Compound & Symmetry & Theory & Result \\
\hline
Cd3HgTe4 & Pm-3m & DFT-LDA & unit-cell volume 210.7 Å³; number of atoms in the cell 8 \\
tetragonal MnNb₈S₈Ta₇ & P4mm, No. 99 & r²SCAN+rVV10 & unit-cell volume (24 atoms) 403.2 Å³; volume per atom 16.80 Å³ \\